DFT results

- monoclinic GaCo₄Y₄ (C2/m, #12): r2SCAN + SOC spin magnetisation 0.22 T
- orthorhombic AgP₄N₇ (Pmn2₁, #31): r²SCAN bulk modulus 113 GPa